SmInTe2 [R-3m, no. 166] / PET-OMat-S (machine-learned potential) / bulk modulus K 28 GPa